First-principles data

[DFT-r2SCAN] orthorhombic ordered Sr1.5Ca1.5Ag2 [Amm2]: shear modulus μ = 12.3 GPa, Young's modulus of elasticity = 32.5 GPa, Poisson ratio (ν) = 0.32, density = 4.25 g/cm3, hydrostatic bulk modulus = 29.4 GPa, universal anisotropy index A^U = 0.67